Ti (R-3m) / PBEsol / volume of the unit cell (hexagonal axes) 150.0 Å³ / number of atoms in the cell 9
ordered LiIn0.5Al0.5SeS (#5) / r²SCAN+D3(BJ) / unit cell volume (16 atoms) 358.9 Å³ / volume per atom 22.43 Å³
CaRh3GaGe (#187) / HSE06 / cell volume V 102.4 Å³ / number of formula units Z 1
C4H9ClN2 (#15) / r²SCAN+rVV10 / volume of the unit cell (Z = 8) 1155 Å³
FeCo4Pd3 (#139) / MACE-MPA-0 (machine-learned potential) / unit cell volume 207.2 Å³ / number of atoms in the cell 16
Ge2Ga2O5 (#164) / rVV10 / volume of the unit cell (9 atoms) 109.8 Å³
CePdCd (#189) / PET-OMat-S (machine-learned potential) / unit-cell volume 208.1 Å³ / number of formula units Z 3
Li13Al2Si2 (#166) / PBE / volume of the conventional unit cell (hexagonal axes, Z = 3) 809.9 Å³
Mg2TiVIr2Zn2 (P-4m2) / r²SCAN+SOC / volume of the unit cell (8 atoms) 117.4 Å³ / volume per atom 14.67 Å³
half-Heusler LiMgSb (#216) / HSE06 / volume of the unit cell 291.5 Å³ / number of formula units Z 4
FeVO4 (Cc) / r²SCAN+U / unit cell volume (Z = 4) 250.8 Å³
LaCuBi2 (#129) / r²SCAN / volume of the unit cell (Z = 2) 215.2 Å³
ordered Sc0.5In0.5N (#166) / SevenNet-0+D3(BJ) (machine-learned potential) / unit cell volume (hexagonal axes, 12 atoms) 141.9 Å³
ilmenite-type ZnSiO3 (R-3) / r²SCAN / unit cell volume (hexagonal axes) 268.9 Å³ / number of formula units Z 6
Ni2CrS4 (#8) / r²SCAN / conventional cell volume (14 atoms) 217.3 Å³
Nb9Rh26Pd9 (Cm) / r²SCAN / cell volume 1281 Å³ / number of atoms in the cell 88